DFT results

At the DFT-PBEsol level, CrMoB3 (Amm2) (1 + 1 superlattice) shows an atomic volume of 8.5 Å^3/atom.
At the DFT (r2SCAN) level, Ba3In2(PO4)4 (P21/c) (at 600 K) shows a grain-interior phonon thermal conductivity parallel to a at 100 nm grain size of 0.81 W/m-K, a b-axis κ_ph within one 100 nm crystallite of 0.91 W/m-K and a lattice thermal conductivity along the c axis within a single 100 nm grain of 1.0 W/m-K.
According to DFT-PBEsol, lead replacing magnesium in Heusler InNi₂Mg (Fm3̄m, no. 225) (substituted fraction x = 1/8) has a D(E) averaged from about 0.4 eV below to about 0.4 eV above E_F of 0.582 states/eV per atom.
At the DFT (r2SCAN) level, BaLaAg2 (P4/mmm) shows a hyperbolic bandwidth of 0.00 eV and a mean ε2 over 800–2500 nm (interband only, no Drude term) of 20.
At the r2SCAN+U+rVV10 level, RbCo2SbCl8 (R-3) shows an absolute value of the nuclear quadrupole coupling constant of cobalt of 8.81 MHz, a highest pure quadrupole resonance frequency of cobalt of 1.89 MHz, a zz component of the Sb electric-field-gradient tensor in its principal axis system of -0.51 ×10²¹ V/m², an electric field gradient asymmetry η at the antimony nucleus of 0.00, an absolute value of the nuclear quadrupole coupling constant of antimony of 6.66 MHz and a highest pure quadrupole resonance frequency of antimony of 2.00 MHz.
At the DFT (r2SCAN) level, Ga₇Pd₂Y₃ (Cmmm, no. 65) shows a zz component of the Pd electric-field-gradient tensor in its principal axis system of -4.40 ×10²¹ V/m², an electric field gradient asymmetry η at the palladium nucleus of 0.23, an absolute value of the nuclear quadrupole coupling constant of palladium of 70.2 MHz and a highest pure quadrupole resonance frequency of palladium of 20.9 MHz.
According to optB86b-vdW, Mn3Sn (P63/mmc) has a longitudinal sound velocity of 4.83 km s⁻¹, a transverse sound velocity of 2.56 km s⁻¹ and a Debye temperature θ_D of 349 K.
At the DFT (r2SCAN) level, HfCoAs2 (P4/nmm) shows a CIELAB lightness of 80, a color coordinate a* of 1, a CIELAB b* of 2 and a metric chroma C*_ab of 3.
At the hybrid DFT (HSE06) level, ordered In₀.₅Al₀.₅S (C2/c, no. 15) shows a calculated VBM–CBM gap of 2.16 eV.
According to DFT (r2SCAN), HfPtGe (Pnma) has a K_0 of 190 GPa.
According to DFT (r2SCAN), platinum replacing germanium in NbGe₂ (niobium digermanide) (P3₂12, no. 153) (substituted fraction x = 1/18) has a unit-cell parameter a of 4.972 Å, a lattice parameter c of 6.822 Å, a mean dopant-site bond length (CN = 10) of 2.767 Å and a volume change per atom of 0.461 %.
At the r2SCAN+rVV10 with HSE06 band edges level, nitrogen replacing sulfur in 1T-stannic sulfide (remark: further charges may be stable) shows a ZPL energy for hole capture by the -1 charge state of 1.27 eV, a d_FC (hole capture, initial charge state -1) of 0.56 eV, an average phonon energy ⟨ħω⟩ for hole trapping at a defect of charge -1 of 28 meV, a lower bound on the HR factor for hole capture at charge -1 of 20.2, a ΔE_b (classical, nonradiative hole capture, q = -1) of 0.23 eV and an E_em (radiative h⁺ capture, initial charge -1) of 0.71 eV.